First-principles data

crystal	space group	functional	remark	result
La6InAl3Se14	P3	r2SCAN	-	volume of the conventional unit cell 643.2 Å³; number of formula units Z 1; volume per atom 26.80 Å³
CuO4V	C2/c	r2SCAN	-	volume of the conventional unit cell 358.6 Å³; number of formula units Z 4
H2LaO4Yb	Pm	PET-OMat-S (machine-learned potential)	-	volume of the conventional unit cell (8 atoms) 96.12 Å³
Al2Sr	Imma	HSE06	-	volume of the conventional unit cell (12 atoms) 300.4 Å³
BaPb2Sc4O9	R-3m	PBEsol	-	volume of the conventional unit cell (hexagonal axes) 665.6 Å³; number of formula units Z 3
O3ScV	R3c	PBEsol	-	volume of the conventional unit cell (hexagonal axes, Z = 6) 317.0 Å³; volume per atom 10.57 Å³
GaO4V	P2/c	r2SCAN	-	volume of the conventional unit cell 116.0 Å³; number of atoms in the cell 12
S2Te3Zn5	I-4m2	Stillinger-Weber (force field)	-	volume of the conventional unit cell 497.1 Å³; number of atoms in the cell 20; volume per atom 24.85 Å³
AgCu4Ti	F-43m	PET-OMat-S (machine-learned potential)	-	volume of the conventional unit cell 323.6 Å³; number of formula units Z 4
antifluorite Cl6K2Pt	Fm-3m	PET-OMat-S (machine-learned potential)	-	volume of the conventional unit cell 1003 Å³; number of atoms in the cell 36
As2K2Si	Ibam	r2SCAN	-	volume of the conventional unit cell (Z = 4) 592.2 Å³; volume per atom 29.61 Å³
C2GeTa2Zr5	I4/mmm	r²SCAN+SOC	-	volume of the conventional unit cell 359.6 Å³; number of formula units Z 2
BrF2Rb	R-3m	vdW-DF3-opt1	-	volume of the conventional unit cell (hexagonal axes) 314.0 Å³; number of formula units Z 3; volume per atom 26.16 Å³
NiPdPt10	P2/m	EAM (force field)	-	volume of the conventional unit cell 180.7 Å³; number of atoms in the cell 12
C2NbSi2TiZr2	Pmm2	MACE-MPA-0 (machine-learned potential)	-	volume of the conventional unit cell 121.8 Å³; number of formula units Z 1; volume per atom 15.23 Å³
MgN2Zn2	P-3m1	r2SCAN	-	volume of the conventional unit cell (5 atoms) 54.39 Å³
Cd2ZnSe2Te	Cm	PBEsol	-	volume of the conventional unit cell 338.0 Å³; number of atoms in the cell 12
Cl6ScY	R3	PBE+D3(BJ)	-	volume of the conventional unit cell (hexagonal axes, 24 atoms) 659.2 Å³; volume per atom 27.47 Å³
Ba16O32VZr7	P4/mmm	r²SCAN0	-	volume of the conventional unit cell 923.4 Å³; number of formula units Z 1; volume per atom 16.49 Å³
C2NbTa	Imma	LDA	-	volume of the conventional unit cell (32 atoms) 347.1 Å³
TiMnPd6	P4/mmm	BEEF-vdW	-	volume of the conventional unit cell (Z = 1) 124.1 Å³
rutile F2Ni	-	PBEsol	doubtful	volume of the conventional unit cell (Z = 2) 63.76 Å³
BaCl2HgO2Sn	Cm	PBEsol	doubtful	volume of the conventional unit cell 312.5 Å³; number of atoms in the cell 14
Mg2N11NaNb6Ti2	R-3m	r2SCAN	-	volume of the conventional unit cell (hexagonal axes, Z = 3) 692.3 Å³; volume per atom 10.49 Å³
Br3RbV	P63/mmc	PBEsol	-	volume of the conventional unit cell (10 atoms) 294.1 Å³
L12 FeNi3	Pm-3m	vdW-DF3-opt2	-	volume of the conventional unit cell (Z = 1) 43.40 Å³; volume per atom 10.85 Å³
GeO8Sn3	Immm	r2SCAN	-	volume of the conventional unit cell 274.5 Å³; number of atoms in the cell 24
LiNi2O4V	P-1	r²SCAN+U	-	volume of the conventional unit cell (Z = 1) 72.24 Å³
FeNi	Pm-3m	WC	-	volume of the conventional unit cell 22.41 Å³; number of atoms in the cell 2; volume per atom 11.20 Å³
demicheleite-(Br) (BiSBr)	Pnma	r2SCAN	-	volume of the conventional unit cell (Z = 4) 346.0 Å³
CdGa4Bi4Te	R3m	HSE06	-	volume of the conventional unit cell (hexagonal axes, 30 atoms) 981.1 Å³; volume per atom 32.70 Å³
DyOSn	P4/nmm	PBEsol	not the ground state	volume of the conventional unit cell 119.0 Å³; number of formula units Z 2